DFT results

| Compound | Space group | Method | Result |
|---|---|---|---|
| EuOS | Cmce | DFT (r2SCAN) | unit cell volume 430.8 Å³; number of formula units Z 8 |
| intermetallic HfPt2 | #139 | hybrid DFT (HSE06) | unit cell volume (6 atoms) 102.9 Å³; volume per atom 17.16 Å³ |